Simulation summary

We ran r2SCAN on K2Pu3O6 [C2/m] and found that its cell volume is 412.1 Å³ and its number of atoms in the cell is 22.
When Na2B8O13 [P21/c] is calculated with optB86b-vdW, the cell volume (Z = 4) is 956.8 Å³.
When U2Co2Al [P4/mbm] is calculated with r2SCAN, the cell volume is 171.7 Å³ and the number of formula units Z is 2.
When CsKSc2I6 [P-6] is calculated with r2SCAN+rVV10, the cell volume is 386.5 Å³, the number of formula units Z is 1 and the volume per atom is 38.65 Å³.
When KTlTe2 [I4/mcm] is calculated with r2SCAN+rVV10, the cell volume (16 atoms) is 548.6 Å³ and the volume per atom is 34.29 Å³.
When Fr2SnBrCl5 [I4mm] is calculated with r2SCAN+rVV10, the cell volume is 582.7 Å³, the number of atoms in the cell is 18 and the volume per atom is 32.37 Å³.
When potassium hexafluoroantimonate(V) (KSbF6) [P42/mcm] is calculated with SevenNet-l3i5 (machine-learned potential), the cell volume is 283.2 Å³ and the number of formula units Z is 2.
When PbCdSSe [R3m] is calculated with PET-MAD-S 1.6 (machine-learned potential), the cell volume (hexagonal axes) is 298.3 Å³ and the number of atoms in the cell is 12.
We ran r2SCAN on NaLaPt2O6 [R3] and found that its cell volume (hexagonal axes) is 400.8 Å³ and its number of formula units Z is 3.
When MnCoFe6 [Pmm2] is calculated with PBE, the cell volume is 81.86 Å³ and the number of atoms in the cell is 8.
When Zr2Nb3Ru [P63/mmc] is calculated with r2SCAN, the cell volume (12 atoms) is 231.4 Å³ and the volume per atom is 19.28 Å³.
We ran HSE06 on In4Sb3As [Pm-3m] and found that its cell volume (8 atoms) is 214.4 Å³.
When Co8Fe4SnSi3 [Pm-3m] is calculated with SevenNet-0 (machine-learned potential), the cell volume is 186.5 Å³ and the number of formula units Z is 1.
We ran r2SCAN+rVV10 on Fe2RuS6 [P-3] and found that its cell volume is 491.8 Å³ and its number of formula units Z is 4.
We ran r2SCAN+rVV10 on BaSr3Zn4Sn19 [R3m] and found that its cell volume (hexagonal axes, Z = 3) is 2474 Å³.
We ran PET-OMat-S (machine-learned potential) on Ag3CrH6 [C2/m] (remark: doubtful: it relaxed to a cell whose proportions differ from the given one's by over 8%) and found that its cell volume (Z = 2) is 200.1 Å³.